* HfNbGeO6 [Imm2]: MACE-MPA-0 (machine-learned potential) unit cell volume 190.2 Å³, number of atoms in the cell 18
* TiVGe2 [Pmm2]: PBEsol unit cell volume (Z = 1) 59.30 Å³, volume per atom 14.83 Å³
* Pt2CuAl3 [P-3m1]: rSCAN unit cell volume (Z = 1) 83.70 Å³
* Al₃AuMg₂ [R3̄m]: r2SCAN unit cell volume (hexagonal axes) 322.7 Å³, number of formula units Z 3
* cubic BAs: MACE-MPA-0+D3(BJ) (machine-learned potential) unit cell volume 108.7 Å³, number of formula units Z 4
* tetragonal LaC₂: r2SCAN unit cell volume (Z = 2) 102.8 Å³, volume per atom 17.13 Å³
* PbCa₃O₄ [Pm3̄m]: HSE06 unit cell volume (Z = 1) 119.8 Å³
* Zn₂SiO₄-III: PET-OMat-S+D3(BJ) (machine-learned potential) unit cell volume 352.9 Å³, number of atoms in the cell 28, volume per atom 12.61 Å³